Task: estimate the DFT (r2SCAN) result for the (221) surface of Zr2Be2In (P4/mbm).
Answer: γ_surf 2.1 J/m2

Q: What does r2SCAN+rVV10 give for a (11-1)-oriented surface of Ag2SiS3 (No. 9)?
A: The γ_surf is 0.5 J/m2.

Task: estimate the DFT (r2SCAN) result for the (10-1) surface of Mo2S3 (P21/m) (ending in S over S and MoS).
Answer: γ_surf 0.3 J/m2

Task: estimate the hybrid DFT (HSE06) result for the (010) surface of Ta2WMo2 (Fmm2) (6.8 Å film) (remark: doubtful: it includes the strain energy of another functional's geometry).
Answer: γ_surf 3.2 J/m2